Computed values

Calculations on C on B's site next to a vacancy of N in BN (space group F-43m) with HSE06 (remark: C_B–v_N can rearrange into a lower defect; at or just beyond a band edge in HSE06) yield a (+3/+2) charge transition level above the VBM of -0.12 eV and a (+3/+2) charge transition level below the CBM of 5.91 eV.

With r2SCAN with HSE06 band edges, we obtain for N on O's site in MgNb2O6 (space group Pbcn) (site 8d at 0.24 0.38 0.42) (remark: further charges may be stable) a (+3/+2) charge transition level above the VBM of 1.64 eV, a (+3/+2) charge transition level below the CBM of 3.56 eV, a (+2/0) charge transition level above the VBM of 1.78 eV, a (+2/0) charge transition level below the CBM of 3.42 eV, an acceptor ionization energy (0/−1) of 2.10 eV and a (0/−1) charge transition level below the CBM of 3.09 eV.

Calculations on a fluorine-on-oxygen substitution (F_{O}) in MgZn2O3 (space group Imm2, no. 44) (site 2b at 0 0.5 0.74) with r2SCAN with HSE06 band edges yield a (+1/0) charge transition level above the VBM of 3.14 eV and a donor ionization energy (+1/0) of 0.06 eV.

Calculations on a molybdenum-on-vanadium substitution (Mo_{V}) in beta-AgVO3 (space group Cm, no. 8) (site 2a at 0.42 0 0.64) with DD-RSH-CAM (remark: further charges may be stable) yield a (+1/0) charge transition level above the VBM of 1.99 eV and a donor ionization energy (+1/0) of 1.76 eV.